Task: estimate the DFT-LDA result for monoclinic IrNi2PdSi4 (Pm, #6).
Answer: volume of the conventional unit cell (8 atoms) 102.9 Å³

Q: What does rev-vdW-DF2 give for cubic silicon disulfide (Pa-3, #205)?
A: The volume of the conventional unit cell (12 atoms) is 189.6 Å³.